Calculated properties

- monoclinic Cs4GeTe6 (No. 14): r2SCAN+rVV10 n(Cs 5p) per atom summed over filled states 6.0, Cs 5p-band center vs. VBM (occupied states) -8.54 eV, n(Ge 4s) per atom summed over filled states 1.4, Ge 4s-band center vs. VBM (occupied states) -9.07 eV, n(Ge 4p) per atom summed over filled states 2.5, n(Te 5s) per atom summed over filled states 1.8
- RbMgInBr4 (P21/m): r2SCAN+rVV10 n(Rb 4p) per atom summed over filled states 6.0, Rb 4p-band center vs. VBM (occupied states) -10.02 eV, n(In 5s) per atom summed over filled states 1.9, In 5s-band center vs. VBM (occupied states) -2.24 eV, n(In 5p) per atom summed over filled states 0.8, n(Br 4p) per atom summed over filled states 5.6
- orthorhombic GeMgZr (No. 62): r²SCAN n(Zr 4d) per atom summed over filled states 3.3, occupied Zr 4d band center relative to the Fermi level -1.95 eV, n(Ge 4s) per atom summed over filled states 1.5, occupied Ge 4s band center relative to the Fermi level -9.36 eV, n(Ge 4p) per atom summed over filled states 3.6, occupied Ge 4p band center relative to the Fermi level -3.15 eV
- tetragonal Ge2Rh2U (No. 139): r²SCAN n(U 6d) per atom summed over filled states 2.5, occupied U 6d band center relative to the Fermi level -3.26 eV, n(U 5f) per atom summed over filled states 2.9, occupied U 5f band center relative to the Fermi level -0.86 eV, n(Rh 4d) per atom summed over filled states 8.3, occupied Rh 4d band center relative to the Fermi level -3.26 eV
- C14 Co3SiW2: r²SCAN n(W 5d) per atom summed over filled states 5.0, occupied W 5d band center relative to the Fermi level -3.03 eV, n(Co 3d) per atom summed over filled states 7.9, occupied Co 3d band center relative to the Fermi level -2.29 eV, n(Si 3p) per atom summed over filled states 3.0, occupied Si 3p band center relative to the Fermi level -4.94 eV
- triclinic C16H18ClNO (No. 2): r2SCAN+rVV10 n(C 2p) per atom summed over filled states 2.8, C 2p-band center vs. VBM (occupied states) -5.36 eV, n(H 1s) per atom summed over filled states 0.7, H 1s-band center vs. VBM (occupied states) -5.65 eV, n(O 2p) per atom summed over filled states 4.6, O 2p-band center vs. VBM (occupied states) -4.48 eV
- cubic AgCr4InTe8 (No. 216): r2SCAN+rVV10 n(Ag 4d) per atom summed over filled states 9.9, occupied Ag 4d band center relative to the Fermi level -4.33 eV, n(In 5s) per atom summed over filled states 1.1, occupied In 5s band center relative to the Fermi level -6.68 eV, n(In 5p) per atom summed over filled states 1.7, n(Cr 3d) per atom summed over filled states 4.8
- NP-LaPdSn: r²SCAN n(La 5d) per atom summed over filled states 2.1, occupied La 5d band center relative to the Fermi level -2.13 eV, n(La 4f) per atom summed over filled states 0.2, occupied La 4f band center relative to the Fermi level -1.55 eV, n(Pd 4d) per atom summed over filled states 9.3, occupied Pd 4d band center relative to the Fermi level -3.03 eV
- tetragonal B2InIr5Mg2 (No. 127): r²SCAN n(B 2p) per atom summed over filled states 2.6, occupied B 2p band center relative to the Fermi level -5.20 eV
- Nb14VSn (P4/mmm): r²SCAN n(Sn 5p) per atom summed over filled states 2.9, occupied Sn 5p band center relative to the Fermi level -3.37 eV
- tetragonal Cl6GaKZr (No. 102): r2SCAN+rVV10 n(Cl 3p) per atom summed over filled states 5.4, Cl 3p-band center vs. VBM (occupied states) -2.29 eV
- CsGd2F7 (Cmmm): r²SCAN n(Cs 5p) per atom summed over filled states 6.0, Cs 5p-band center vs. VBM (occupied states) -4.39 eV, n(Gd 5d) per atom summed over filled states 0.9, Gd 5d-band center vs. VBM (occupied states) -2.19 eV, n(Gd 4f) per atom summed over filled states 7.1, Gd 4f-band center vs. VBM (occupied states) -0.60 eV
- monoclinic manganese(II) titanate (No. 12): r2SCAN+U n(Mn 3d) per atom summed over filled states 5.1, Mn 3d-band center vs. VBM (occupied states) -2.32 eV, n(Ti 3d) per atom summed over filled states 2.0, Ti 3d-band center vs. VBM (occupied states) -3.90 eV, n(O 2p) per atom summed over filled states 5.0, O 2p-band center vs. VBM (occupied states) -3.35 eV
- monoclinic F3RbSn (No. 14): r²SCAN n(Rb 4p) per atom summed over filled states 6.0, Rb 4p-band center vs. VBM (occupied states) -9.18 eV, n(Sn 5s) per atom summed over filled states 1.6, Sn 5s-band center vs. VBM (occupied states) -3.32 eV, n(Sn 5p) per atom summed over filled states 1.0, Sn 5p-band center vs. VBM (occupied states) -2.94 eV
- hexagonal InNbTe2 (No. 187): r2SCAN+rVV10 n(In 5s) per atom summed over filled states 1.5, occupied In 5s band center relative to the Fermi level -4.36 eV, n(In 5p) per atom summed over filled states 1.5, n(Nb 4d) per atom summed over filled states 4.4, occupied Nb 4d band center relative to the Fermi level -2.17 eV, n(Te 5s) per atom summed over filled states 1.7
- tetragonal MnO4Yb (No. 141): r2SCAN+U n(Yb 5d) per atom summed over filled states 1.1, occupied Yb 5d band center relative to the Fermi level -4.09 eV, n(Yb 4f) per atom summed over filled states 13, occupied Yb 4f band center relative to the Fermi level -1.95 eV, n(Mn 3d) per atom summed over filled states 4.8, occupied Mn 3d band center relative to the Fermi level -4.75 eV
- cubic PdScZn4 (No. 216): r²SCAN n(Sc 3d) per atom summed over filled states 2.2, occupied Sc 3d band center relative to the Fermi level -2.58 eV, n(Pd 4d) per atom summed over filled states 9.5, occupied Pd 4d band center relative to the Fermi level -3.61 eV, n(Zn 3d) per atom summed over filled states 10, occupied Zn 3d band center relative to the Fermi level -8.26 eV
- tetragonal AgCl6CuRb2 (No. 139): r2SCAN+U+rVV10 n(Rb 4p) per atom summed over filled states 6.0, occupied Rb 4p band center relative to the Fermi level -9.41 eV, n(Ag 4d) per atom summed over filled states 9.5, occupied Ag 4d band center relative to the Fermi level -3.55 eV, n(Cu 3d) per atom summed over filled states 9.4, occupied Cu 3d band center relative to the Fermi level -3.53 eV
- orthorhombic Ge2InLiYb2 (No. 62): r²SCAN n(In 5p) per atom summed over filled states 1.9, occupied In 5p band center relative to the Fermi level -4.02 eV, n(Ge 4s) per atom summed over filled states 1.3, occupied Ge 4s band center relative to the Fermi level -8.80 eV, n(Ge 4p) per atom summed over filled states 3.1, occupied Ge 4p band center relative to the Fermi level -2.65 eV
- hexagonal Ho5Sb3 (No. 193): r2SCAN+rVV10 n(Ho 5d) per atom summed over filled states 2.3, occupied Ho 5d band center relative to the Fermi level -2.09 eV, n(Sb 5s) per atom summed over filled states 1.4, occupied Sb 5s band center relative to the Fermi level -10.07 eV, n(Sb 5p) per atom summed over filled states 3.7, occupied Sb 5p band center relative to the Fermi level -3.33 eV
- tetragonal AuBaGeSn2 (No. 107): r²SCAN n(Sn 5p) per atom summed over filled states 2.8, occupied Sn 5p band center relative to the Fermi level -3.23 eV, n(Ge 4s) per atom summed over filled states 1.6, occupied Ge 4s band center relative to the Fermi level -8.63 eV, n(Ge 4p) per atom summed over filled states 3.0, occupied Ge 4p band center relative to the Fermi level -3.24 eV
- orthorhombic Si6Ti2W (No. 21): r²SCAN n(Ti 3d) per atom summed over filled states 3.2, occupied Ti 3d band center relative to the Fermi level -2.14 eV, n(W 5d) per atom summed over filled states 5.4, occupied W 5d band center relative to the Fermi level -3.20 eV, n(Si 3p) per atom summed over filled states 2.8, occupied Si 3p band center relative to the Fermi level -4.48 eV
- orthorhombic K2Pd3Te4 (No. 69): r2SCAN+rVV10 n(K 3p) per atom summed over filled states 6.0, K 3p-band center vs. VBM (occupied states) -14.97 eV, n(Pd 4d) per atom summed over filled states 9.3, Pd 4d-band center vs. VBM (occupied states) -3.07 eV, n(Te 5s) per atom summed over filled states 1.8, Te 5s-band center vs. VBM (occupied states) -11.58 eV
- Ir3In2S2 (R-3m): r²SCAN n(S 3p) per atom summed over filled states 4.3, occupied S 3p band center relative to the Fermi level -4.76 eV